At the r2SCAN+rVV10, at 0 K, by one route level, ordered K<sub>0.5</sub>Na<sub>0.5</sub>NbO<sub>3</sub> [R3, #146] shows a spontaneous polarization of 46.4 μC cm⁻². Experiment gives K0.5Na0.5NbO3 (alloy, perovskite, Amm2) a spontaneous polarisation of 21 μC/cm² (298 K, saturated polarization at 80 kV/cm, c-axis textured film on Pt80Ir20, P-E hysteresis loop).
According to r2SCAN, at 0 K, by one route, KAlTiO4 [I-4] has a spontaneous polarization of 0.0 μC cm⁻².